{"formula": "orthorhombic NbNi", "sg": "Pmma", "case": "uniaxial ε_[001] = +2.4%, ε⊥ = 0", "xc": "r2SCAN", "average nearest-neighbor distance [Å]": 2.650, "shortest center-to-vertex distance in the Ni coordination polyhedron [Å]": 2.650, "maximum first-shell Ni–neighbour separation r_max [Å]": 2.927}
{"formula": "trigonal W₂Mo₂SeTe₇", "sg": "P3m1", "case": "uniaxial strain ε = +2% along [1-100]", "xc": "GLLB-SC", "orientationally averaged effective hole mass (harmonic average) [m0]": 1.421}
{"formula": "K2Cu2AuI6", "sg": "C2/m", "xc": "r2SCAN+rVV10", "V/N [Å³ per atom]": 35.5}
{"formula": "orthorhombic BaTiO₃(100)/Bi₂O₂S(011) interface", "xc": "r2SCAN+rVV10", "interfacial work of separation [J m⁻²]": 1.13, "shortest interfacial contact distance [Å]": 1.88, "interface dipole barrier [eV]": 1.57}